| compound | symmetry | method | result |
|---|---|---|---|
| rhombohedral Nb2PtAl3 | No. 166 | MACE-MPA-0 (machine-learned potential) | volume of the conventional unit cell (hexagonal axes, 18 atoms) 282.9 Å³ |
| monoclinic Pd5NiGe4 | No. 6 | SevenNet-l3i5 (machine-learned potential) | unit cell volume 158.3 Å³; number of formula units Z 1; volume per atom 15.83 Å³ |